Computed values

formula	method	interface energy [J/m²]
AuAl2 on BeTe(110)	DFT-r2SCAN	1.11